DFT results

With r2SCAN+rVV10, we obtain for orthorhombic perovskite bismuth indate in Pna2_1 a total spin moment per formula unit of 0.00 μB. Calculations on Cu3OCl4 in P2/c with rev-vdW-DF2 yield a net moment per formula unit of 0.00 μB. Calculations on ZnCo2Rb3F9 in Cm with PBE+U (remark: another spin order may be lower) yield a total magnetic moment per formula unit of 6.0 μB. Calculations on Cu3Pd4V in P4/mmm with DFT-r2SCAN yield a magnetic moment of 0.00 μB per formula unit.